We ran r²SCAN+rVV10 on melt-quenched amorphous silicon zirconium oxynitride (Zr/(Si+Zr) = 0.18, N/(N+O) = 0.82) (remark: a learned potential made the glass) and found that its volumetric mass density is 3.470 g cm⁻³, its elastic modulus is 194.541 GPa, its average cation coordination number is 4.283, its average bond length is 1.826 Å and its formation energy per atom (E_form) is -1.481 eV atom⁻¹.
When orthorhombic TiFe₆Ga [Cmmm] is calculated with r²SCAN, the closest Fe–Fe contact distance is 2.50 Å, the first-neighbor distance r(Fe–Ga) is 2.52 Å and the first-neighbor distance r(Ti–Fe) is 2.52 Å.